DFT results

Task: estimate the r²SCAN result for Ni4CaGe3 (P4/mmm, No. 123).
Answer: unit-cell volume (8 atoms) 120.2 Å³ and volume per atom 15.02 Å³

Q: What does r²SCAN give for Ir2Co13 (P-1, No. 2)?
A: The volume of the conventional unit cell is 172.1 Å³, the number of atoms in the cell is 15 and the volume per atom is 11.47 Å³.

Q: What does r²SCAN give for Pb3MgLi5 (P63/mcm, No. 193)?
A: The conventional cell volume (18 atoms) is 369.0 Å³ and the volume per atom is 20.50 Å³.

Task: estimate the r²SCAN result for InPtF7 (P21/c, No. 14).
Answer: unit-cell volume 458.6 Å³ and number of formula units Z 4

Q: What does GGA-PBEsol give for CdHg2ZnS4 (Cm)?
A: The unit cell volume is 375.9 Å³, the number of formula units Z is 2 and the volume per atom is 23.49 Å³.

Q: What does r²SCAN give for GaIn3Sc3N7 (R3m, No. 160)?
A: The unit cell volume (hexagonal axes, 42 atoms) is 488.6 Å³.

Task: estimate the GGA-PBEsol result for In2Hf5 (C2/m, No. 12).
Answer: volume of the conventional unit cell (14 atoms) 299.2 Å³ and volume per atom 21.37 Å³

Q: What does PET-OMAD-S (machine-learned potential) give for HgZn2AsI3 (Pm, No. 6)?
A: The volume of the unit cell (Z = 1) is 233.8 Å³ and the volume per atom is 33.40 Å³.

Q: What does r²SCAN give for CuCoPd2Ti8 (C2/m, No. 12)?
A: The unit cell volume is 369.1 Å³ and the number of atoms in the cell is 24.

Task: estimate the r2SCAN+U result for calcium manganese diphosphate (CaMnP2O7) (P-1, No. 2).
Answer: unit cell volume 260.5 Å³, number of atoms in the cell 22 and volume per atom 11.84 Å³

Q: What does r²SCAN give for Y6CaSi2S14 (P3, No. 143)?
A: The conventional cell volume (Z = 1) is 488.8 Å³.

Task: estimate the PET-OMAD-S (machine-learned potential) result for GaTa3B3 (Imm2, No. 44) (remark: doubtful: it relaxed to a cell whose proportions differ from the given one's by over 8%).
Answer: cell volume V (Z = 2) 166.3 Å³

Task: estimate the r²SCAN result for Zr4YN4 (I4/m, No. 87).
Answer: unit cell volume (18 atoms) 252.2 Å³ and volume per atom 14.01 Å³

Task: estimate the r²SCAN result for CoReWB2 (Imm2, No. 44).
Answer: unit cell volume (Z = 2) 99.70 Å³

Q: What does r²SCAN give for AuGaTe (R3m)?
A: The conventional cell volume (hexagonal axes, Z = 3) is 274.6 Å³.

Task: estimate the GGA-PBEsol result for NiCu3Ca2As4 (P-4m2, No. 115).
Answer: volume of the unit cell (10 atoms) 169.3 Å³ and volume per atom 16.93 Å³

Q: What does LDA give for SnHg2SiSb4 (I-4, No. 82)?
A: The unit cell volume is 498.8 Å³, the number of formula units Z is 2 and the volume per atom is 31.18 Å³.

Q: What does r2SCAN+rVV10 give for wurtzite-stannite HgCu2SiS4?
A: The volume of the conventional unit cell (16 atoms) is 302.9 Å³ and the volume per atom is 18.93 Å³.

Q: What does SevenNet-l3i5 (machine-learned potential) give for Mo2TaC3 (P-6m2, No. 187)?
A: The unit-cell volume is 129.2 Å³, the number of formula units Z is 2 and the volume per atom is 10.77 Å³.

Task: estimate the r²SCAN result for Al9Pt3Sc2 (C2/c, No. 15).
Answer: cell volume 903.8 Å³ and number of atoms in the cell 56

Q: What does r2SCAN+U give for iron monoxide (FeO) (Cmcm, No. 63)?
A: The unit cell volume is 81.84 Å³ and the number of formula units Z is 4.

Q: What does EAM (force field) give for Al4W5 (I4/mmm) (remark: doubtful: it relaxed to a cell whose proportions differ from the given one's by over 8%)?
A: The volume of the conventional unit cell is 300.4 Å³ and the number of atoms in the cell is 18.

Task: estimate the r²SCAN result for Al7Ti (Fm-3m, No. 225).
Answer: volume of the unit cell 507.9 Å³ and number of formula units Z 4

Task: estimate the SevenNet-0 (machine-learned potential) result for AlReSi (I4mm, No. 107).
Answer: volume of the unit cell 83.10 Å³ and number of formula units Z 2

Q: What does SCAN+rVV10 give for GaZnAgIr (F-43m, No. 216)?
A: The cell volume (16 atoms) is 228.2 Å³.

Q: What does rev-vdW-DF2 give for SbAs9Cl26 (P1, No. 1)?
A: The unit cell volume (Z = 1) is 1091 Å³ and the volume per atom is 30.31 Å³.

Task: estimate the LDA result for strontium nitride hydride (Sr2NH) (Fd-3m, No. 227).
Answer: unit cell volume 1182 Å³, number of formula units Z 16 and volume per atom 18.47 Å³

Q: What does r²SCAN give for LiSi2N3 (Cmc21, No. 36)?
A: The cell volume is 232.1 Å³ and the number of formula units Z is 4.

Q: What does r²SCAN give for Ti4CN (Cmmm, No. 65)?
A: The unit cell volume (Z = 2) is 152.8 Å³.

Task: estimate the r²SCAN result for NdRuSi (P4/nmm).
Answer: volume of the unit cell 123.7 Å³ and number of formula units Z 2

Q: What does r2SCAN+D3(BJ)-ATM+SOC give for YAuCuIn (Imm2)?
A: The unit cell volume is 154.2 Å³, the number of formula units Z is 2 and the volume per atom is 19.27 Å³.

Q: What does GGA-PBE give for V2AlC MAX phase (P63/mmc)?
A: The cell volume (Z = 2) is 96.02 Å³.